Compound & Symmetry & Theory & Result \\
\hline
Sn$_2$PbSe$_3$ & Immm, orthorhombic & DFT-PBEsol & unit cell volume 323.8 Å³; number of formula units Z 2 \\
K5SnAs3 & P21/c & r2SCAN+rVV10 & unit cell volume 1142 Å³; number of atoms in the cell 36; volume per atom 31.71 Å³ \\
MoSi2-type Hf2Cu & I4/mmm & r2SCAN+rVV10 & unit cell volume 109.9 Å³; number of atoms in the cell 6 \\
ZnCu$_2$Ga & P4/mmm, tetragonal & optB86b-vdW & cell volume V (Z = 1) 52.28 Å³ \\
GaAg$_5$Pd$_6$ & Immm, orthorhombic & DFT-r2SCAN & cell volume V 379.4 Å³; number of atoms in the cell 24; volume per atom 15.81 Å³ \\
defect pyrochlore NbTlO$_3$ & - & DFT-r2SCAN & unit-cell volume (80 atoms) 1215 Å³; volume per atom 15.19 Å³ \\
PtAu & P63/mmc & DFT-r2SCAN & unit cell volume (4 atoms) 65.38 Å³ \\
CdGe6Te7 & Cm & r2SCAN+rVV10 & unit cell volume (Z = 2) 760.5 Å³ \\
KHI$_2$ & I4/mcm, tetragonal & DFT-PBEsol & volume of the conventional unit cell (Z = 4) 534.2 Å³; volume per atom 33.39 Å³ \\
Ga$_2$Mo$_3$TaC$_2$ & P3m1, trigonal & DFT-r2SCAN & unit-cell volume 108.0 Å³; number of formula units Z 1 \\
SnRh$_3$Ni$_9$Sb$_8$Te$_7$ & P3m1, trigonal & DFT-r2SCAN & cell volume 586.6 Å³; number of formula units Z 1 \\
Gd2RuO5 & P42/m & DFT-r2SCAN & unit cell volume (Z = 4) 442.2 Å³; volume per atom 13.82 Å³ \\
famatinite Cu$_3$SbS$_4$ & - & revPBE & unit-cell volume (Z = 2) 328.8 Å³ \\
Sc2Al3BN6 & P3m1 & DFT-PBE & unit cell volume 134.4 Å³; number of formula units Z 1 \\
Zr$_2$O & Pnnm, orthorhombic & r2SCAN+SOC & volume of the conventional unit cell 95.29 Å³; number of atoms in the cell 6 \\
Ag$_8$SrBa$_3$Si$_4$S$_{16}$ & P$\bar{4}$2m, tetragonal & r2SCAN+rVV10 & unit cell volume 715.2 Å³; number of atoms in the cell 32 \\
Fe2Pd3Pt3 & Pmmm & DFT-r2SCAN & unit-cell volume 116.3 Å³; number of atoms in the cell 8 \\
Sn5Ge3 & Cm & DFT-PBEsol & unit cell volume 479.2 Å³; number of formula units Z 2 \\
Cu$_9$Ni$_3$Li$_4$ & R32, rhombohedral & DFT-r2SCAN & volume of the conventional unit cell (hexagonal axes, 48 atoms) 547.2 Å³; volume per atom 11.40 Å³ \\
LaFe2P2 & I4/mmm & DFT-PBEsol & unit cell volume (Z = 2) 152.8 Å³ \\
ZrCl$_3$ & P6$_3$/mcm, hexagonal & vdW-DF3-opt2 & unit-cell volume 207.0 Å³; number of atoms in the cell 8 \\
SnS$_2$ & Pbcn, orthorhombic & DFT-r2SCAN & unit cell volume 269.5 Å³; number of atoms in the cell 12 \\
B2 IrY & Pm$\bar{3}$m, cubic & MACE-MPA-0 (a learned potential that was trained on PBE), at its own relaxed structure and not DFT's & cell volume (2 atoms) 40.68 Å³; volume per atom 20.34 Å³ \\
Sn$_2$CaRb$_2$Se$_4$ & C2/m, monoclinic & PET-OMat-S (machine-learned potential) & unit cell volume 600.6 Å³; number of atoms in the cell 18 \\
TaTlF$_6$ & R$\bar{3}$, rhombohedral & DFT-r2SCAN & volume of the conventional unit cell (hexagonal axes, 24 atoms) 390.2 Å³ \\
NbAlCa$_2$O$_6$ & Fm$\bar{3}$m, cubic & AM05 & volume of the unit cell 450.1 Å³; number of formula units Z 4 \\
Mo$_8$Ti & I4/mmm, tetragonal & DFT-PBEsol & cell volume 275.5 Å³; number of atoms in the cell 18; volume per atom 15.30 Å³ \\
Ga$_2$In$_2$PSb$_3$ & R3m, rhombohedral & revPBE & unit cell volume (hexagonal axes) 761.9 Å³; number of atoms in the cell 24; volume per atom 31.75 Å³ \\
Al$_3$GaIn$_4$P$_8$ & P1, triclinic & r2SCAN+rVV10 & conventional cell volume 363.5 Å³; number of formula units Z 1 \\
NiCu4 & C2/m & PET-OMat-S (machine-learned potential) & cell volume (Z = 2) 115.3 Å³; volume per atom 11.53 Å³ \\
RuSrO$_3$ & I4/mcm, tetragonal & BEEF-vdW & unit cell volume 253.1 Å³; number of formula units Z 4 \\
LiSbF4 & P213 & DFT-r2SCAN & unit cell volume (Z = 4) 320.6 Å³; volume per atom 13.36 Å³ \\